Computed values

Crystal & Space group & Theory & Result \\
\hline
YNaSTe & R3m & PET-MAD-S 1.6 (machine-learned potential) & unit cell volume (hexagonal axes, Z = 3) 332.6 Å³ \\
Y$_{2}$HfCu$_{6}$ intermetallic & P6/mmm & PBEsol & conventional cell volume (9 atoms) 148.0 Å³; volume per atom 16.45 Å³ \\
tin oxide (SnO$_{2}$) & Ama2 & PBEsol+D3(BJ) & volume of the unit cell 491.4 Å³; number of formula units Z 8; volume per atom 20.48 Å³ \\
cerium ruthenium bismuth oxide (CeRuBiO) & P4/nmm & MS1 & volume of the conventional unit cell (8 atoms) 160.0 Å³ \\
GeSiC$_{2}$ & R3m & PET-OMAD-S+D3(BJ) (machine-learned potential) & volume of the conventional unit cell (hexagonal axes) 135.3 Å³; number of atoms in the cell 12; volume per atom 11.27 Å³ \\
Ge$_{2}$Si & Imma & r²SCAN+SOC & unit cell volume 261.9 Å³; number of formula units Z 4; volume per atom 21.83 Å³ \\
MoPd4 & R-3m & r²SCAN+D3(BJ)-ATM & unit cell volume (hexagonal axes, 15 atoms) 222.7 Å³ \\
Ta$_{2}$MoWSi$_{2}$C$_{6}$ & Cm & r2SCAN & volume of the conventional unit cell (24 atoms) 297.1 Å³ \\
ruthenium oxide (RuO$_{4}$) & C2/c & rev-vdW-DF2 & volume of the unit cell (20 atoms) 306.1 Å³ \\
AlGa3P3N & R3m & PBEsol & conventional cell volume (hexagonal axes) 421.0 Å³; number of atoms in the cell 24 \\
Si$_{4}$CGe$_{3}$ & Cm & PET-MAD-S 1.6 (machine-learned potential) & unit-cell volume 288.5 Å³; number of formula units Z 2 \\
GeSiO4 & P2 & PBEsol & unit cell volume 237.0 Å³; number of formula units Z 3 \\
zinc tin oxide (ZnSnO$_{3}$) & I4/mcm & AM05 & unit-cell volume (20 atoms) 239.0 Å³ \\
SnMoO4F2 & P-1 & r²SCAN+rVV10 & conventional cell volume 221.8 Å³; number of formula units Z 2 \\
Li$_{4}$Rh$_{2}$ZnPb intermetallic & R3m & PBE & cell volume V (hexagonal axes) 360.9 Å³; number of atoms in the cell 24; volume per atom 15.04 Å³ \\
Rb2NbO3F & Cm & PBEsol & unit cell volume 229.3 Å³; number of formula units Z 2; volume per atom 16.38 Å³ \\
Yb$_{5}$Pb$_{3}$ intermetallic & P6$_{3}$/mcm & r2SCAN & unit-cell volume 499.2 Å³; number of atoms in the cell 16 \\
Ta$_{5}$TiFe$_{2}$ intermetallic & P$\bar{4}$m2 & r²SCAN+rVV10 & conventional cell volume 125.5 Å³; number of formula units Z 1; volume per atom 15.69 Å³ \\
C$_{6}$H$_{9}$BrN$_{2}$Se$_{2}$ & C2/c & HSE06+D3 & unit cell volume 1969 Å³; number of atoms in the cell 160; volume per atom 12.31 Å³ \\
Y3AlC & Pm-3m & LDA & cell volume V 110.3 Å³; number of formula units Z 1 \\
Al$_{2}$Si$_{34}$C$_{35}$O & Amm2 & HSEsol & conventional cell volume 1473 Å³; number of formula units Z 2; volume per atom 10.23 Å³ \\
radium cadmium oxide (Ra$_{2}$CdO$_{3}$) & C2/c & r²SCAN+rVV10 & unit-cell volume 968.2 Å³; number of atoms in the cell 48 \\
mercury cadmium telluride (HgCd$_{3}$Te$_{4}$) & I$\bar{4}$2m & r2SCAN & cell volume 565.3 Å³; number of formula units Z 2 \\
Ni$_{5}$Sn intermetallic & Cmmm & PBEsol & unit cell volume (Z = 2) 140.8 Å³; volume per atom 11.73 Å³ \\
magnesium cadmium zinc telluride (MgCd$_{2}$ZnTe$_{4}$) & P$\bar{4}$2m & PBEsol & unit cell volume 259.2 Å³; number of atoms in the cell 8; volume per atom 32.39 Å³ \\
cesium iron oxide (Cs$_{3}$FeO$_{4}$) & I4/mmm & HSE06 & cell volume V 373.9 Å³; number of atoms in the cell 16 \\
W2CSi & P-6m2 & PBEsol & volume of the unit cell (4 atoms) 49.64 Å³; volume per atom 12.41 Å³ \\
La2PtGe2 & I41/amd & r2SCAN & unit-cell volume 995.2 Å³; number of atoms in the cell 40 \\
Pt$_{3}$CdAg intermetallic & P2/m & HSE06 & cell volume V 161.4 Å³; number of atoms in the cell 10 \\
YLa intermetallic & P$\bar{3}$m1 & HSE06 & unit cell volume 146.2 Å³; number of formula units Z 2 \\
palladium osmium selenide (Pd$_{15}$OsSe$_{32}$) & P$\bar{1}$ & r2SCAN & unit-cell volume 993.6 Å³; number of atoms in the cell 48 \\
KBiHf2O6 & Pmm2 & SCAN & conventional cell volume 138.5 Å³; number of formula units Z 1; volume per atom 13.85 Å³ \\